Calculated properties

At the WC level, PtFe2Pd (space group P4/mmm) (remark: doubtful: it includes the strain energy of another functional's geometry) shows an energy of mixing from PtPd3 and PtFe3 in the Pm-3m structure of -96.46 meV/atom.